{"formula": "Cs3AlGe2O7", "sg": "C2/c", "xc": "HSE06", "theoretical VBM–CBM gap [eV]": 5.30}
{"formula": "chalcopyrite zinc tin antimonide", "xc": "HSE06", "theoretical VBM–CBM gap [eV]": 0.50, "measured": "band gap 0.4 eV (chalcopyrite)"}
{"formula": "Tl3PO3S", "sg": "P6_3", "xc": "HSE06", "theoretical VBM–CBM gap [eV]": 3.10}
{"formula": "AuIn8Bi2", "case": "(100) film, thickness ≈ 8 Å, indices referred to the ordered cell", "xc": "PBEsol+D3(BJ)", "theoretical VBM–CBM gap [eV]": 0.00}
{"formula": "PbMg15W8O40", "sg": "Cm", "xc": "r²SCANh", "theoretical VBM–CBM gap [eV]": 2.67}
{"formula": "Ir3Si2", "sg": "P-3m1", "xc": "r2SCAN", "theoretical VBM–CBM gap [eV]": 0.00}
{"formula": "PdAuAg", "sg": "C2", "case": "(100) slab, film thickness 6.9 Å", "xc": "PBEsol", "theoretical VBM–CBM gap [eV]": 0.00}
{"formula": "MnS3O9", "sg": "Cc", "xc": "HSE06", "theoretical VBM–CBM gap [eV]": 3.25}